DFT results

Task: estimate the PBEsol+D3 result for Cd5MgS6 in C222, #21.
Answer: unit cell volume (Z = 2) 574.8 Å³

Q: What does DFT (r2SCAN) give for Nb3Mo2Cu in P4/mmm?
A: The unit cell volume (Z = 1) is 96.85 Å³.

Q: What does DFT (r2SCAN) give for Mo4Si7 in P-4c2, #116?
A: The unit cell volume is 634.0 Å³, the number of formula units Z is 4 and the volume per atom is 14.41 Å³.

Q: What does DFT (r2SCAN) give for ScAuO2 in R-3m, #166?
A: The unit cell volume (hexagonal axes, Z = 3) is 165.6 Å³ and the volume per atom is 13.80 Å³.

Q: What does DFT (r2SCAN) give for Ti2IrCuGe2 in I-42d?
A: The unit cell volume is 395.8 Å³ and the number of formula units Z is 4.

Task: estimate the hybrid DFT (HSE06) result for Sr4Si3GeF4 in Pm, #6.
Answer: unit cell volume 244.2 Å³, number of atoms in the cell 12 and volume per atom 20.35 Å³

Q: What does r2SCAN+U give for CrAgNaCl6 in C2, #5?
A: The unit cell volume (Z = 2) is 433.6 Å³.

Q: What does r2SCAN+rVV10 give for PdRhSc2 in P4/mmm, #123?
A: The unit cell volume is 68.06 Å³ and the number of formula units Z is 1.